Simulation summary

At the LDA level, the calcium aluminum oxide Ca₂AlO₄ (I4/mmm, no. 139) (remark: doubtful: it includes the strain energy of another functional's geometry) shows an enthalpy of formation of -3.07 eV atom⁻¹.

According to HSE, Si on B's site in Li3BS3 (Pnma) has a (+1/0) thermodynamic transition level above the valence band edge of 2.02 eV, a (+1/0) thermodynamic transition level below the conduction band edge of 2.12 eV, a (0/−1) thermodynamic transition level above the valence band edge of 2.79 eV and a (0/−1) thermodynamic transition level below the conduction band edge of 1.34 eV.

At the r²SCAN level, TiV2Pd (Ama2) shows a volume dependence of the magnetic moment, ∂ln m/∂ln V of 4.34 and a K of 148 GPa.

At the r2SCAN+rVV10 level, NaLa(CO₃)₂ (Pmc2₁, no. 26) shows a calculated E_g of 4.83 eV.